DFT results

Task: estimate the r2SCAN+rVV10 result for Rb₂NbBr₆ (space group I4/mmm).
Answer: EFG Vzz (Rb) -0.78 ×10²¹ V/m², Rb quadrupolar asymmetry parameter ηQ 0.00, Rb quadrupolar coupling constant CQ (absolute value) 2.52 MHz, highest zero-field quadrupole resonance frequency of the Rb nuclei 1.26 MHz, EFG Vzz (Nb) 11.1 ×10²¹ V/m² and Nb quadrupolar asymmetry parameter ηQ 0.00